Calculated properties

## orthorhombic NaH2PO4·H2O [Pna2_1]
r²SCAN results
electric field gradient V_zz at Na: 0.57 ×10²¹ V/m²
asymmetry parameter η of the Na EFG tensor: 0.52
magnitude of C_Q(Na): 1.43 MHz
highest pure quadrupole resonance frequency of sodium: 0.744 MHz
electric field gradient V_zz at P: -4.11 ×10²¹ V/m²
asymmetry parameter η of the P EFG tensor: 0.55

## orthorhombic PrAsTe [Pnma]
r2SCAN+rVV10 shifted to the HSE06 gap results
remark: 4f levels left out
calculated optical absorption onset relative to E_g: 0.06 eV
direct absorption onset at α = 10 μm⁻¹: 1.64 eV
α_dir(589 nm): 26 per μm
photovoltaic efficiency limit of a 0.5 μm film from direct optical transitions: 11.5 %

## F-43m InAs(110) on Pnma MgB4(101), fit 2
r2SCAN+rVV10 results
work of separation: 1.39 J m⁻²
shortest interatomic distance across the interface: 2.08 angstrom
interface dipole (ID): 1.49 eV

## bilayer with SnS on top of PtTeSe
r2SCAN+rVV10 with HSE06 band edges results
band offset CBM(SnS) − CBM(PtTeSe): 1.12 eV

## tetragonal strontium calcium bismuth oxide (Sr2Ca2Bi2O) [I4/mmm], at 300 K
r2SCAN+rVV10 results
a-axis lattice thermal conductivity of a single 100 nm grain: 2.8 W/m-K
intragrain lattice thermal conductivity along b for a grain size of 100 nm: 2.8 W/m-K
intragranular κ_lat along the c axis (grain size 100 nm): 0.76 W/m-K

## triclinic barium vanadium nitride (Ba4VN4) [P-1]
r²SCAN results
net magnetization: 0.0 Bohr magnetons per atom

## tetragonal Ag2MgSiTe4 [I-42m], at 300 K
r2SCAN+rVV10 results
κ_ph: 0.97 W/m-K
lattice thermal conductivity κ_l in the absence of isotopic disorder: 0.99 W/m-K
κ_lat (grain size 100 nm): 0.75 W/m-K
lattice thermal diffusivity α_L: 0.76 mm²/s
constant-volume heat capacity: 1.28 MJ/(m³ K)
heat-capacity-weighted mean anharmonic linewidth relative to frequency (%): 4.3

## tetragonal ordered AlAs0.5P0.5 [P-4m2], at 300 K
r²SCAN results
median mean free path Λ of thermal energy carriers: 420 nm
median v_g of heat-carrying phonons: 3.5 km/s
median phonon scattering time for heat-carrying modes: 120 ps

## orthorhombic titanium molybdenum germanide (TiMoGe) [Pmmn]
r²SCAN results
Drude plasma energy ħΩ_p: 3.03 eV
root-mean-square Fermi velocity: 3.10 ×10⁵ m/s
resistivity–mean free path product (ρλ): 17.9 ×10⁻¹⁶ Ω m²
minimum unscreened plasma frequency: 2.08 eV
maximum plasma frequency: 3.43 eV
resistivity scaling figure of merit ρλ for the best axis: 14.3 ×10⁻¹⁶ Ω m²

## monoclinic Ba2GaSbO [P2_1/m], hole-type charge carriers
HSE06 with spin–orbit coupling results
Seebeck coefficient (1e+18 cm⁻³ doping, 600 K): 423 uV/K
Seebeck coefficient (1e+19 cm⁻³ doping, 600 K): 394 uV/K
Seebeck coefficient (1e+20 cm⁻³ doping, 600 K): 204 uV/K
Seebeck coefficient (1e+21 cm⁻³ doping, 600 K): 48 uV/K

## monoclinic plutonium titanium bromide (PuTiBr6) [C2/m]
r2SCAN+U+rVV10 results
average net Bader charge per Pu atom: 1.92 e
average net Bader charge per Ti atom: 1.81 e
average net Bader charge per Br atom: -0.62 e

## tetragonal CuGaSe2 (110) grown on cubic CeO2 (110)
r2SCAN+rVV10 with HSE06 band edges results
band offset VBM(CuGaSe2) − VBM(CeO2): 2.22 eV
band offset CBM(CuGaSe2) − CBM(CeO2): 0.10 eV

## tetragonal Mg5PdSn intermetallic [P4/mmm]
BLYP results
volume per atom: 22 Å^3/atom

## trigonal RbCrGe2Cl8 [P-3]
r2SCAN+U+rVV10 shifted to the HSE06 gap results
long-wavelength refractive index: 1.98
electronic dielectric constant: 3.92
refractive index at a wavelength of 589 nm: 2.05
long-wavelength Δn: 0.044
Δn(589 nm): 0.063
constringence: 18

## orthorhombic AgCrGeS3 [Cmcm]
r²SCAN results
electric field gradient V_zz at Ag: -15.3 ×10²¹ V/m²
asymmetry parameter η of the Ag EFG tensor: 0.12
electric field gradient V_zz at Cr: 5.72 ×10²¹ V/m²
asymmetry parameter η of the Cr EFG tensor: 0.19
magnitude of C_Q(Cr): 20.7 MHz
highest pure quadrupole resonance frequency of chromium: 10.4 MHz

## tetragonal gold aluminum oxide (AuAlO2) [I-42d]
LDA results
ΔH_f: -1.9 eV per atom

## monoclinic ordered HfZr0.25Ti0.75O [Cm]
r²SCAN results
lattice constant a: 10.10 angstrom
lattice parameter b: 6.256 angstrom
c-axis lattice parameter: 7.375 angstrom
ρ_calc: 9.862 g/cc
average distance from each atom to its closest neighbor: 2.219 angstrom
β (conventional cell): 132.9 °

## tetragonal CoNiIr2 intermetallic [I-4m2]
r2SCAN with spin–orbit coupling results
μ_orb of Co (spins ∥ b): 0.069 Bohr magnetons

## tetragonal NbW4Mo5 intermetallic [P4/mmm]
r²SCAN results
interband ε_2 at 3 eV: 23
interband ε_2 at 5 eV: 24

## HfTi2C2 [R-3m]
GGA-PBEsol results
volume per atom: 13 Å^3/atom

## rhombohedral strontium nitride iodide (Sr2NI) [R-3m]
r2SCAN+rVV10 results
energy above the ground-state hull: 0.0 meV atom⁻¹
atomisation energy per atom: 3.88 eV per atom
ρ_calc: 4.94 g/cc
ΔH_f (incl. SOC): -1.343 eV per atom

## tetragonal RuIrNi3Al5 intermetallic [P4mm]
PET-OMat-S (machine-learned potential) results
remark: without LO-TO splitting
highest-frequency Γ mode without LO–TO splitting: 410 cm⁻¹

## rhombohedral CaNi2Pt intermetallic [R-3m]
r²SCAN results
Drude plasma energy ħΩ_p: 3.25 eV
root-mean-square Fermi velocity: 3.29 ×10⁵ m/s
resistivity–mean free path product (ρλ): 17.0 ×10⁻¹⁶ Ω m²
minimum unscreened plasma frequency: 3.12 eV
maximum plasma frequency: 3.32 eV
resistivity scaling figure of merit ρλ for the best axis: 16.1 ×10⁻¹⁶ Ω m²

## tetragonal ordered Ge0.5Si0.5S2 [I-4]
r2SCAN with spin–orbit coupling results
valence-band spin-splitting energy: 13 meV
energy separation of the spin-split conduction bands: 0.00 meV

## trigonal tungsten hemicarbide (W2C) [P-31m], point defect Sc_W, 1 in 18
r2SCAN+SOC results
ΔE_sub: -1.8 eV

## amorphous Si35Ge31Se34
r2SCAN+rVV10 results
remark: a learned potential made the glass
density d: 3.99 g/cc

## Pnma ScAlO3(001) on P-3m1 BaMg2P2(10-11)
r2SCAN+rVV10 with HSE06 band edges results
band offset VBM(ScAlO3) − VBM(BaMg2P2): -2.85 eV
band offset CBM(ScAlO3) − CBM(BaMg2P2): 1.93 eV

## trigonal yttrium magnesium rhodium silicide (YMgRh2Si2) [P-3m1]
r²SCAN results
ΔH_f: -0.9 eV per atom

## rhombohedral cobalt hafnium selenide (CoHf3Se6) [R-3]
r²SCAN results
bulk modulus K: 59 GPa

## LuYCr2O8 [F222]
r2SCAN+U results
depth of the opposite-spin VBM below the overall VBM: 2.09 eV
energy separation between the spin-up and spin-down conduction band minima: 0.66 eV

## cubic VCoIrZn intermetallic [F-43m]
r²SCAN results
C11: 281 GPa
C12: 197 GPa
C44: 127 GPa

## AlCrSe3 [Pnma], at 300 K
r²SCAN results
a-axis lattice thermal conductivity of a single 100 nm grain: 2.2 W/m-K
intragrain lattice thermal conductivity along b for a grain size of 100 nm: 13 W/m-K
intragranular κ_lat along the c axis (grain size 100 nm): 2.4 W/m-K